Simulation summary

Sr3Y4Te8 in C2/m was studied in r²SCAN+rVV10, where its cell volume equals 1018 Å³, its number of atoms in the cell equals 30 and its volume per atom equals 33.93 Å³.